Simulation summary

Compound, Space group, Method, Remark, Result, experimental value
Cu2ZnHfSe4, I-4, r²SCAN, -, ρ_calc 6.214 g/cm3; average distance from each atom to its closest neighbor 2.444 Å; cell length a 5.670 Å; length of lattice vector c 11.42 Å; mean Hf-site bond distance (CN = 4) 2.533 Å, -
cubic intermetallic Li3YMg4, Im-3m, r²SCAN, -, ρ_calc 1.78 g/cm3; energy relative to competing phases 140 meV/atom; energy of cohesion 1.89 eV atom⁻¹; density of states at the Fermi level 0.73 per eV per atom, -
DyCoGe, Pnma, r²SCAN, -, ρ_calc 9.22 g/cm3; energy relative to competing phases 17 meV/atom; density of states at the Fermi level 0.45 per eV per atom, -
amorphous Al81Hf19 oxide, -, r2SCAN+rVV10, a learned potential made the glass, volumetric mass density 4.721 g/cm3; tensile modulus 161.854 GPa; mean cation coordination number 4.987; average bond length d_avg 1.885 Å; E_form -3.336 eV atom⁻¹, -
trigonal ordered Cd0.75Mg0.25S0.25Te0.75, P3m1, r²SCAN, -, ρ_calc 4.992 g/cm3; average distance from each atom to its closest neighbor 2.713 Å; cell length a 4.501 Å; length of lattice vector c 14.72 Å; mean Mg-site bond distance (CN = 4) 2.778 Å, -
monoclinic HgGa4Sb4Te, Cm, r2SCAN+rVV10, -, ρ_calc 6.14 g/cm3; energy relative to competing phases 15 meV/atom; energy of cohesion 2.85 eV atom⁻¹, -
Chevrel-phase BaMo6Se8, -, r²SCAN, -, ρ_calc 6.61 g/cm3; energy relative to competing phases 8 meV/atom; energy of cohesion 4.60 eV atom⁻¹; density of states at the Fermi level 0.54 per eV per atom, -
"amorphous tin-germanium-selenium (5 at.% Sn, 19 at.% Ge and 76 at.% Se)", -, r2SCAN+rVV10, a learned potential made the glass, volumetric mass density 4.269 g/cm3; tensile modulus 13.470 GPa; ⟨CN⟩ 2.493; average bond length d_avg 2.406 Å; E_form -0.143 eV atom⁻¹, -
amorphous Hf40Zr35Al25 oxide, -, r2SCAN+rVV10, a learned potential made the glass, density d 6.69 g/cm3, -
tetragonal Hf4N5 (hafnium nitride), I4/m, LDA, -, ρ_calc 11.99 g/cm3; energy relative to competing phases 31 meV/atom; density of states at the Fermi level 0.16 per eV per atom, -
rhombohedral NaLiY3Te2Se3, R3m, r2SCAN+rVV10, -, ρ_calc 5.04 g/cm3; energy relative to competing phases 23 meV/atom; energy of cohesion 4.70 eV atom⁻¹; density of states at the Fermi level 0.14 per eV per atom, -
orthorhombic Sr2CeO4 (strontium cerium oxide), Pbam, r²SCAN, -, ρ_calc 5.51 g/cm3; energy relative to competing phases -36 meV/atom; energy of cohesion 6.04 eV atom⁻¹, -
orthorhombic CaCo2Si2 (calcium cobalt silicide), Pnma, r²SCAN, -, ρ_calc 4.53 g/cm3; energy relative to competing phases 238 meV/atom; energy of cohesion 4.48 eV atom⁻¹; density of states at the Fermi level 0.65 per eV per atom, -
amorphous Zr14.1Al12Hf9.2O64.7, -, r2SCAN+rVV10, a learned potential made the glass, volumetric mass density 5.950 g/cm3; tensile modulus 142.839 GPa; mean cation coordination number 5.820; average bond length d_avg 2.039 Å; E_form -3.534 eV atom⁻¹, -
rhombohedral CaLuSeS, R3m, r²SCAN, -, ρ_calc 6.083 g/cm3; average distance from each atom to its closest neighbor 2.764 Å; cell length a 3.950 Å; length of lattice vector c 19.76 Å; mean Lu-site bond distance (CN = 6) 2.768 Å, -
trigonal MoGa2B (molybdenum gallium boride), P-3m1, r²SCAN, -, ρ_calc 7.36 g/cm3; energy relative to competing phases 138 meV/atom; energy of cohesion 4.51 eV atom⁻¹; density of states at the Fermi level 0.63 per eV per atom, -
Mg2Sc3TiS8, R-3m, r²SCAN, -, ρ_calc 2.73 g/cm3; energy relative to competing phases 23 meV/atom; energy of cohesion 5.07 eV atom⁻¹, -
orthorhombic Ag2FeSiSe4, Pmn2_1, r²SCAN, -, ρ_calc 5.30 g/cm3; energy relative to competing phases 33 meV/atom; energy of cohesion 3.48 eV atom⁻¹, -
rock-salt CaO, Fm-3m, r²SCAN, -, ρ_calc 3.38 g/cm3; energy relative to competing phases -965 meV/atom; energy of cohesion 5.68 eV atom⁻¹, "density = 3.4 g/cm³ (cubic, 293 K), cohesive energy = 5.5 eV per atom (from formation heats)"
amorphous Pb17Nb10.2Zr7.6Bi3O62.2, -, r2SCAN+rVV10, a learned potential made the glass, volumetric mass density 6.623 g/cm3; tensile modulus 50.4 GPa; mean cation coordination number 5.42; average bond length d_avg 2.237 Å; E_form -2.39 eV atom⁻¹, -
LaRuGe, P4/nmm, r²SCAN, -, ρ_calc 7.80 g/cm3; energy relative to competing phases -23 meV/atom; energy of cohesion 5.44 eV atom⁻¹; density of states at the Fermi level 0.81 per eV per atom, -
CdGaAsS, I212121, r2SCAN+rVV10, -, ρ_calc 5.07 g/cm3; energy relative to competing phases 71 meV/atom; energy of cohesion 3.17 eV atom⁻¹, -
orthorhombic-I ZrO2, Pbca, r²SCAN, -, ρ_calc 5.77 g/cm3; energy relative to competing phases 9 meV/atom; energy of cohesion 7.51 eV atom⁻¹, "ZrO2 (baddeleyite, P21/c): density = 5.69 g/cm³ (specific gravity of pigment); ZrO2 (monoclinic, P21/c): cohesive energy = 7.63 eV per atom (atomization enthalpy at 298 K, thermochemical cycle)"
amorphous Zr80Si10Ta10 oxide, -, r2SCAN+rVV10, a learned potential made the glass, volumetric mass density 5.545 g/cm3; tensile modulus 127.362 GPa; mean cation coordination number 6.237; average bond length d_avg 2.085 Å; E_form -3.511 eV atom⁻¹, -
rhombohedral In2S3 (indium sulfide), R-3c, r2SCAN+rVV10, -, ρ_calc 4.91 g/cm3; energy relative to competing phases 9 meV/atom; energy of cohesion 3.67 eV atom⁻¹, "In2S3 (I41/amd): cohesive energy = 3.45 eV per atom (heats of formation); In2S3 (β, I41/amd): density = 4.613 g/cm³ (single crystal)"
BaPd2SnSb, P4/nmm, r²SCAN, -, ρ_calc 8.05 g/cm3, -
rhombohedral Mg15PdSi8O32, R-3m, r2SCAN0, -, ρ_calc 3.85 g/cm3; energy relative to competing phases 68 meV/atom, -
triclinic Ag16Hg7Sn8WSe32, P1, r2SCAN+rVV10, -, ρ_calc 6.43 g/cm3; energy relative to competing phases 65 meV/atom; energy of cohesion 3.02 eV atom⁻¹, -
monoclinic Pd5B2 (palladium boride), C2/c, r²SCAN, -, ρ_calc 10.57 g/cm3; energy of cohesion 4.96 eV atom⁻¹; density of states at the Fermi level 0.313 per eV per atom, density = 10.684 g/cm³ (X-ray)
monoclinic BaIr2Sb2 (barium iridium antimonide), P2_1/m, r²SCAN, -, ρ_calc 10.9 g/cm3, -
hexagonal Sr3Ir2O8 (strontium iridium oxide), P-62c, r²SCAN, -, ρ_calc 6.99 g/cm3; energy relative to competing phases 11 meV/atom; energy of cohesion 5.24 eV atom⁻¹, -
LuAl3C3, P63/mmc, r²SCAN, -, ρ_calc 5.71 g/cm3; energy relative to competing phases -85 meV/atom; energy of cohesion 5.89 eV atom⁻¹, -